{"formula": "Fe8Zn", "sg": "I4/mmm", "xc": "PBEsol", "cell volume [Å³]": 200.3, "number of formula units Z": 2, "volume per atom [Å³]": 11.13}
{"formula": "ScAlO3", "sg": "Cm", "xc": "rigid-ion Morse (force field)", "cell volume V (20 atoms) [Å³]": 211.9, "volume per atom [Å³]": 10.60}
{"formula": "VAsO5", "sg": "P4/nmm", "xc": "r²SCAN+D3(BJ)", "cell volume [Å³]": 172.8, "number of atoms in the cell": 14, "volume per atom [Å³]": 12.34}
{"formula": "ZnSnO", "sg": "P1", "xc": "r²SCAN+rVV10", "unit cell volume [Å³]": 1522, "number of formula units Z": 26}
{"formula": "LiRu2O6", "sg": "P4_2/mnm", "xc": "r2SCAN", "conventional cell volume (18 atoms) [Å³]": 186.8}
{"formula": "ZnH4C4O4", "sg": "C2/c", "xc": "r²SCAN+rVV10", "unit cell volume (Z = 4) [Å³]": 488.8, "volume per atom [Å³]": 9.400}
{"formula": "Al7Ni5", "sg": "Pmm2", "xc": "SevenNet-l3i5 (machine-learned potential)", "unit cell volume [Å³]": 158.0, "number of formula units Z": 1, "volume per atom [Å³]": 13.16}
{"formula": "Al10As2Sb3P5", "sg": "Pm", "xc": "PET-OMAD-S (machine-learned potential)", "conventional cell volume [Å³]": 465.3, "number of formula units Z": 1, "volume per atom [Å³]": 23.27}
{"formula": "rock-salt RbBr", "sg": "Fm-3m", "xc": "optB88-vdW", "cell volume (8 atoms) [Å³]": 326.8}
{"formula": "Ni9Al3C", "sg": "P4/mmm", "xc": "MACE-MPA-0 (machine-learned potential)", "unit cell volume [Å³]": 144.0, "number of formula units Z": 1, "volume per atom [Å³]": 11.08}
{"formula": "ZnGaAlTe4", "sg": "I-4", "xc": "r2SCAN", "unit cell volume (14 atoms) [Å³]": 432.6}
{"formula": "SbNb2VO10", "sg": "Pm", "xc": "SevenNet-0 (machine-learned potential)", "cell volume (Z = 1) [Å³]": 192.9}
{"formula": "spinel ZnGa2O4", "sg": "Fd-3m", "xc": "r²SCAN0", "cell volume (Z = 8) [Å³]": 565.6}
{"formula": "K2BiNbO6", "sg": "Pmm2", "xc": "r2SCAN", "unit cell volume (10 atoms) [Å³]": 138.2}
{"formula": "Tl3BiO3", "sg": "R3", "xc": "r2SCAN", "volume of the unit cell (hexagonal axes, 21 atoms) [Å³]": 502.7, "volume per atom [Å³]": 23.94}
{"formula": "HfSiO4", "sg": "Imm2", "xc": "TPSS", "conventional cell volume (24 atoms) [Å³]": 572.6, "volume per atom [Å³]": 23.86}
{"formula": "Pt3Tl2Sn", "sg": "P63/mmc", "xc": "r²SCAN+rVV10", "cell volume V (Z = 2) [Å³]": 253.6, "volume per atom [Å³]": 21.13}
{"formula": "AgAlSTe", "sg": "R3m", "xc": "SevenNet-l3i5 (machine-learned potential)", "unit cell volume (hexagonal axes) [Å³]": 255.2, "number of atoms in the cell": 12, "volume per atom [Å³]": 21.27}
{"formula": "Ag5Al4", "sg": "P6_3/mcm", "xc": "PET-MAD-S 1.6 (machine-learned potential)", "unit cell volume [Å³]": 299.8, "number of formula units Z": 2}
{"formula": "CsRbGeSe2S", "sg": "C2/m", "xc": "r²SCAN+rVV10", "conventional cell volume (Z = 4) [Å³]": 808.3, "volume per atom [Å³]": 33.68}
{"formula": "HgAl2Se2", "sg": "R-3m", "xc": "PET-OMAD-S (machine-learned potential)", "remark": "doubtful: it relaxed to a cell whose proportions differ from the given one's by over 8%", "unit cell volume (hexagonal axes, Z = 3) [Å³]": 394.2, "volume per atom [Å³]": 26.28}
{"formula": "Mg2Zr2Au2AgZn", "sg": "P-4m2", "xc": "PBEsol", "unit-cell volume [Å³]": 144.2, "number of formula units Z": 1}
{"formula": "wurtzite ZnSe", "sg": "P63mc", "xc": "PBE", "cell volume [Å³]": 94.50, "number of formula units Z": 2}
{"formula": "LiGa6Si", "sg": "Imma", "xc": "r²SCAN+rVV10", "unit cell volume (Z = 8) [Å³]": 1340}
{"formula": "GeSe", "sg": "Pmmn", "xc": "rVV10", "volume of the unit cell (Z = 2) [Å³]": 96.87}
{"formula": "CrSbO3", "sg": "Pnma", "xc": "r²SCAN+U", "unit-cell volume [Å³]": 228.0, "number of formula units Z": 4}
{"formula": "Fe2Ir", "sg": "Cmcm", "xc": "r2SCAN", "unit cell volume (12 atoms) [Å³]": 156.5, "volume per atom [Å³]": 13.04}
{"formula": "Ni3Ag3Sn2", "sg": "P-6m2", "xc": "HSE06", "unit cell volume (8 atoms) [Å³]": 125.9}
{"formula": "Ni2AuIn2", "sg": "P3m1", "xc": "LDA", "volume of the unit cell (5 atoms) [Å³]": 81.24}
{"formula": "MgCd2Y3PtCu2", "sg": "Amm2", "xc": "PET-OMat-S (machine-learned potential)", "volume of the conventional unit cell (18 atoms) [Å³]": 389.0}
{"formula": "Ce3Ga3Ge2O10S3", "sg": "P-62c", "xc": "BLYP", "unit cell volume [Å³]": 703.1, "number of formula units Z": 2}
{"formula": "La2BiTe", "sg": "R-3m", "xc": "r2SCAN", "conventional cell volume (hexagonal axes, 12 atoms) [Å³]": 427.5}